Calculated properties

DFT-r2SCAN predicts that Ca<sub>5</sub>AuGa<sub>2</sub> (space group I4/mcm) has an avg. Bader charge (Ca) of 1.27 e, an avg. Bader charge (Au) of -2.56 e and an avg. Bader charge (Ga) of -1.89 e.
r2SCAN+rVV10 gives Cu<sub>3</sub>Al(100) [Pmmn] on top of MgBe<sub>2</sub>N<sub>2</sub>(0001) [P-3m1] a d<sub>min</sub> (film–substrate) of 2.04 Å and an interface dipole of 1.42 eV.